DFT results

formula & symmetry & functional & conventional cell volume [Å³] & number of atoms in the cell \\
\hline
Cd2AsCl & P3m1 & LAK & 124.5 & 4 \\